DFT results

Sr2NiO4 in Fd-3m / r2SCAN / Curie point temperature: 105 K / mean-field transition temperature TMF: 166 K / Curie-Weiss temperature θCW: 166 K / width of the magnon spectrum: 41 meV
orthorhombic Sr4CoFeO8 in Cmmm / r2SCAN+U / Curie point temperature: 40 K / mean-field transition temperature TMF: 739 K / Curie-Weiss temperature θCW: 648 K
monoclinic NaCr5Se8 in C2/m / r2SCAN / Curie point temperature: 156 K / mean-field transition temperature TMF: 246 K / Curie-Weiss temperature θCW: 234 K / width of the magnon spectrum: 69 meV
tetragonal Cr5Rh in P4/mmm / r2SCAN (remark: may be wrong, to judge by measurements) / Curie point temperature: 2800 K / mean-field transition temperature TMF: 4150 K / Curie-Weiss temperature θCW: -5310 K / width of the magnon spectrum: 932 meV
KVP2O7 in P21/c / r2SCAN+U / Curie point temperature: 6.6 K / mean-field transition temperature TMF: 9.7 K / Curie-Weiss temperature θCW: 9.7 K / width of the magnon spectrum: 4.2 meV / magnon stiffness constant D: 10 meV Å² / exchange stiffness A: 0.06 pJ/m
tetragonal Hf4Fe5Al in P4/mmm / r2SCAN / Curie point temperature: 576 K / mean-field transition temperature TMF: 855 K
Ba3YTi2O9 in P-3m1 / r2SCAN / Curie point temperature: 121 K / mean-field transition temperature TMF: 195 K / Curie-Weiss temperature θCW: 195 K / width of the magnon spectrum: 512 meV
Sr2CaSbO6 in C2/m / r2SCAN / Curie point temperature: 102 K / mean-field transition temperature TMF: 151 K / Curie-Weiss temperature θCW: 151 K / width of the magnon spectrum: 669 meV
monoclinic nickel ultraphosphate in P2_1/c / r2SCAN+U / Curie point temperature: 0.56 K / mean-field transition temperature TMF: 1.0 K / Curie-Weiss temperature θCW: 1.0 K / width of the magnon spectrum: 0.50 meV / magnon stiffness constant D: 0.76 meV Å² / exchange stiffness A: 0.00 pJ/m
tetragonal Zr5FeSb2 in I4/mcm / r2SCAN / Curie point temperature: 325 K / mean-field transition temperature TMF: 710 K / Curie-Weiss temperature θCW: 710 K / width of the magnon spectrum: 221 meV
Sr2MnCrO6 in Fm-3m / r2SCAN / Curie point temperature: 552 K / mean-field transition temperature TMF: 733 K / Curie-Weiss temperature θCW: -535 K / width of the magnon spectrum: 258 meV
SrIrF6 in C2/m / r2SCAN / Curie point temperature: 1.7 K / mean-field transition temperature TMF: 2.4 K / Curie-Weiss temperature θCW: 2.4 K / width of the magnon spectrum: 2.8 meV / magnon stiffness constant D: 4.2 meV Å² / exchange stiffness A: 0.02 pJ/m
monoclinic SrLa2RhO6 in P2_1/c / r2SCAN / Curie point temperature: 17 K / mean-field transition temperature TMF: 23 K / Curie-Weiss temperature θCW: 23 K / width of the magnon spectrum: 22 meV / magnon stiffness constant D: 65 meV Å² / exchange stiffness A: 0.18 pJ/m
trigonal MnPaReO6 in P-31c / r2SCAN / Curie point temperature: 249 K / mean-field transition temperature TMF: 339 K / Curie-Weiss temperature θCW: -195 K / width of the magnon spectrum: 115 meV
orthorhombic MnF5 in Pnma / r2SCAN+U+rVV10 / Curie point temperature: 38 K / mean-field transition temperature TMF: 52 K / Curie-Weiss temperature θCW: 52 K / width of the magnon spectrum: 26 meV / magnon stiffness constant D: 42 meV Å² / exchange stiffness A: 0.44 pJ/m
cubic ScNi4Ir in F-43m / r2SCAN / Curie point temperature: 374 K / mean-field transition temperature TMF: 461 K / Curie-Weiss temperature θCW: 460 K / width of the magnon spectrum: 678 meV
cubic BaSr3Ni in Pm-3m / r2SCAN / Curie point temperature: 102 K / mean-field transition temperature TMF: 121 K / Curie-Weiss temperature θCW: 121 K / width of the magnon spectrum: 211 meV
trigonal ScCrNbO6 in P-31c / r2SCAN+U / Curie point temperature: 41 K / mean-field transition temperature TMF: 52 K / Curie-Weiss temperature θCW: 52 K / width of the magnon spectrum: 18 meV / magnon stiffness constant D: 60 meV Å² / exchange stiffness A: 0.48 pJ/m
rhombohedral NiMnF6 in R-3 / r2SCAN+U / Curie point temperature: 45 K / mean-field transition temperature TMF: 63 K / Curie-Weiss temperature θCW: 60 K / width of the magnon spectrum: 27 meV / magnon stiffness constant D: 26 meV Å² / exchange stiffness A: 0.58 pJ/m [expt.: Curie temperature = 39 K (ordered VF3 type), Curie-Weiss temperature = 44 K (LiSbF6 type)]
rhombohedral Tl6RuO6 in R-3 / r2SCAN / Curie point temperature: 322 K / mean-field transition temperature TMF: 402 K / Curie-Weiss temperature θCW: 402 K / width of the magnon spectrum: 165 meV
monoclinic RhPd5Pt4 in C2/m / r2SCAN / Curie point temperature: 337 K / mean-field transition temperature TMF: 513 K / Curie-Weiss temperature θCW: 472 K / width of the magnon spectrum: 757 meV